{"compound": "sulvanite-type Cu3TaS4", "space_group": "P-43m", "system": "(110) surface, ending in half a plane of Cu2S2 over CuTaS2", "method": "DFT (r2SCAN)", "onset of empty surface states below the bulk CB edge [eV]": 0.33, "isotropic surface stress f (tensile positive) [N/m]": 0.1}